First-principles data

## Ra2CaWO6 [Fm-3m], temperature: 900, bands: hse06, carriers: electrons, doping: 19
perturbation theory (r²SCAN+U) results
high-frequency dielectric constant used as input to AMSET: 4.2